DFT results

TiTaN (space group P3m1, #156) was studied in r2SCAN, harmonic, where its lowest optical phonon at Γ (negative if imaginary) by r2SCAN equals 160 cm⁻¹, its highest phonon at Γ without the LO shift by r2SCAN equals 565 cm⁻¹, its lowest phonon among the waves that double the cell (negative if imaginary) by r2SCAN equals 80 cm⁻¹, its most imaginary phonon (negative, or 0 if there is none) by r2SCAN equals 0 cm⁻¹, its top of the phonon spectrum by r2SCAN equals 590 cm⁻¹ and its mean phonon frequency by r2SCAN equals 325 cm⁻¹. CdZnTe₂(100) [P4̄m2] [zincblende (110)] on a ZnSnO₃(112̄0) [R3c] substrate was studied in r2SCAN+rVV10, where its work of separation equals 0.84 J/m², its shortest distance across equals 1.88 Å and its interface dipole equals -0.80 eV. Within r2SCAN+U, MgFe₃(PO₄)₃ (space group P1, #1) is found to have a nearest neighbours (P–O) of 1.52 Å, a nearest neighbours (Fe–O) of 1.83 Å and a nearest neighbours (Mg–O) of 1.97 Å. Within DFT (r2SCAN), amorphous Hf75Si13Ge12 oxide (remark: a learned potential made the glass) is found to have a static dielectric constant of 13.641.